Computed values

Compound & Symmetry & Theory & Result \\
\hline
trigonal Eu3Mg2Cu2P4 & P-3m1 & HSE12s & volume of the unit cell 237.3 Å³; number of atoms in the cell 11 \\
Ba2CaC6O6N6 & R-3 & r²SCAN & unit cell volume (hexagonal axes) 778.7 Å³; number of formula units Z 3 \\
tetragonal AgBiOS & P4/nmm & r2SCAN+D3(BJ) & unit cell volume 140.3 Å³; number of atoms in the cell 8 \\
orthorhombic BiCdO2I & Cmcm & r2SCAN+rVV10 & cell volume V (Z = 4) 412.4 Å³; volume per atom 20.62 Å³ \\